DFT results

Task: estimate the r2SCAN+U result for VBaO<sub>3</sub> in #1.
Answer: volume of the unit cell (Z = 5) 326.0 Å³

Task: estimate the r2SCAN+U+rVV10 result for Rb3MnCl5 in I4/mcm.
Answer: volume of the unit cell (Z = 4) 1077 Å³

Task: estimate the PBEsol result for Pd<sub>3</sub>Mn<sub>2</sub> in #139 (remark: not the ground state).
Answer: volume of the unit cell 144.4 Å³, number of formula units Z 2 and volume per atom 14.44 Å³

Q: What does PBEsol give for Er<sub>2</sub>LaNC<sub>2</sub> in #164?
A: The volume of the unit cell (Z = 1) is 94.54 Å³ and the volume per atom is 15.76 Å³.

Task: estimate the r2SCAN result for Mo<sub>3</sub>W<sub>2</sub>V<sub>2</sub> in #12.
Answer: volume of the unit cell (Z = 2) 210.1 Å³ and volume per atom 15.01 Å³

Q: What does PET-OMat-S (machine-learned potential) give for zinc-blende TiC?
A: The volume of the unit cell is 106.2 Å³ and the number of atoms in the cell is 8.

Task: estimate the HSEsol result for CsCl-type AlIr.
Answer: volume of the unit cell (Z = 1) 26.16 Å³ and volume per atom 13.08 Å³

Q: What does r2SCAN+U+rVV10 give for FeCuBr<sub>2</sub>Cl<sub>2</sub> in #1?
A: The volume of the unit cell is 154.1 Å³ and the number of formula units Z is 1.

Task: estimate the MACE-MPA-0 (machine-learned potential) result for Au<sub>2</sub>W in #63.
Answer: volume of the unit cell 200.2 Å³ and number of formula units Z 4

Q: What does r2SCAN+rVV10 give for TlKS in #11?
A: The volume of the unit cell is 184.0 Å³, the number of atoms in the cell is 6 and the volume per atom is 30.66 Å³.

Q: What does r2SCAN give for Sn<sub>2</sub>Ni<sub>20</sub>VB<sub>6</sub> in #225?
A: The volume of the unit cell is 1160 Å³, the number of formula units Z is 4 and the volume per atom is 10.00 Å³.

Q: What does PET-OMat-S (machine-learned potential) give for SnRhZr<sub>6</sub> in #200?
A: The volume of the unit cell (8 atoms) is 169.3 Å³.

Task: estimate the PET-MAD-S 1.6+D3(BJ) (machine-learned potential) result for C4F12P2 in P-1.
Answer: volume of the unit cell (Z = 1) 236.8 Å³

Task: estimate the MACE-MPA-0 (machine-learned potential) result for TiV<sub>2</sub>SiC<sub>4</sub> in #156.
Answer: volume of the unit cell (8 atoms) 93.54 Å³ and volume per atom 11.69 Å³

Task: estimate the SCAN+rVV10 result for ZnIrSc<sub>2</sub> in #225.
Answer: volume of the unit cell 271.6 Å³ and number of atoms in the cell 16

Q: What does r2SCAN give for Pt<sub>3</sub>Li<sub>3</sub>H<sub>4</sub> in #10?
A: The volume of the unit cell is 92.70 Å³, the number of formula units Z is 1 and the volume per atom is 9.270 Å³.